DFT results

Formula & Space group & Method & Remark & Result \\
\hline
GaZnCo4N2 & P-6m2 & r2SCAN+rVV10 & - & unit cell volume (8 atoms) 79.54 Å³ \\
TiO2 & P42/nmc & SevenNet-0 (machine-learned potential) & - & volume of the conventional unit cell 60.81 Å³; number of formula units Z 2 \\
Ti4WRu3 & P4/mmm & HSE06 & - & unit-cell volume (Z = 1) 117.3 Å³ \\
AlFeSi2 & Cmcm & r2SCAN & - & unit cell volume (Z = 4) 204.7 Å³ \\
Ga2Te3 & Cc & PBE & - & cell volume V (20 atoms) 655.1 Å³ \\
Mn2SnSi & Cmmm & MACE-MPA-0 (machine-learned potential) & doubtful: it relaxed to a cell whose proportions differ from the given one's by over 8% & volume of the conventional unit cell 120.6 Å³; number of atoms in the cell 8 \\
β-WB & Cmcm & r2SCAN & - & cell volume 83.04 Å³; number of formula units Z 4 \\
BeHg5S3Se3 & P3m1 & PBEsol & - & unit-cell volume (Z = 1) 302.3 Å³; volume per atom 25.19 Å³ \\
wurtzite MgTe & P63mc & HSE06+D3 & - & cell volume 128.2 Å³; number of formula units Z 2; volume per atom 32.05 Å³ \\
2H-CuGaO2 & P63/mmc & WC & - & unit-cell volume 89.25 Å³; number of formula units Z 2; volume per atom 11.16 Å³ \\
NbCsS2 & P-6m2 & PBEsol & - & volume of the unit cell 86.44 Å³; number of atoms in the cell 4 \\
CuAgS6 & C2/m & r2SCAN+D3(BJ) & - & volume of the unit cell 334.3 Å³; number of atoms in the cell 16 \\
Na3As-type Rb3Sb & - & PET-OMat-S (machine-learned potential) & - & unit cell volume (Z = 2) 408.4 Å³ \\
Sn2Ge2C3 & R3m & PET-OMAD-S (machine-learned potential) & - & unit cell volume (hexagonal axes) 668.7 Å³; number of formula units Z 6 \\
Au2Rb5CsGe8 & Pmm2 & MACE-MPA-0 (machine-learned potential) & - & unit-cell volume 553.1 Å³; number of formula units Z 1 \\
ZnSi4C3N2 & Cmc21 & r2SCAN & - & unit cell volume (40 atoms) 412.8 Å³; volume per atom 10.32 Å³ \\